First-principles data

With r2SCAN meta-GGA, we obtain for HfMo on amorphous Al2O3 (remark: a learned potential made the glass; this method failed a lab check: effective work function on HfO₂) an effective work function of 3.771 eV. Calculations on Pd3Sn2Sb (Cmcm) with r2SCAN meta-GGA yield a mean Bader charge (Pd) of -0.56 e, a mean Bader charge (Sn) of 0.64 e and a mean Bader charge (Sb) of 0.39 e. Calculations on Pm on Mg's site in MgSe2O5 (Pbcn) with r²SCAN with HSE06 band edges (remark: further charges may be stable) yield a zero phonon line (hole capture at charge -1) of 2.91 eV, a relaxation energy (hole capture at charge -1) of 1.57 eV, a mean phonon energy (hole capture at charge -1) of 43 meV, a classical barrier to nonradiative capture (hole capture at charge -1) of 0.29 eV, an emission peak if radiative (hole capture at charge -1) of 1.34 eV and an emission width at 300 K (hole capture at charge -1) of 0.74 eV. With r2SCAN meta-GGA, we obtain for Rh4MgLa2Si3 (P-4m2, No. 115) (remark: metallic, and in good metals electrons carry most of the heat) a bulk over shear modulus of 3.73, a longitudinal sound speed of 5.01 km/s, a transverse sound speed of 2.23 km/s, a mean sound speed of 2.51 km/s, a Debye temperature of 285 K and a minimum lattice thermal conductivity of 0.77 W/(m K). Calculations on Mn4P3 (C2/m, No. 12) with PET-OMat-S (machine-learned potential) yield a formation energy of -0.55 eV/atom. With r2SCAN meta-GGA, we obtain for Ti(PO4)F (C2/c) (at 300 K) a frequency below which heat is carried in 100 nm grains (50%) of 97 cm-1 and a frequency below which heat is carried in 100 nm grains (90%) of 328 cm-1. Calculations on Bi2GaSr (P4/nmm, No. 129) with r²SCAN+rVV10 yield a states at the Fermi level per eV per atom of its element (Sr 4d) of 0.18, a states at the Fermi level per eV per atom of its element (Ga 4s) of 0.13, a states at the Fermi level per eV per atom of its element (Ga 4p) of 0.23, a states at the Fermi level per eV per atom of its element (Bi 6s) of 0.034 and a states at the Fermi level per eV per atom of its element (Bi 6p) of 0.29. With r2SCAN meta-GGA, we obtain for SnAl2O5 (Cmcm, No. 63) a volume of 10.9 Å³/atom.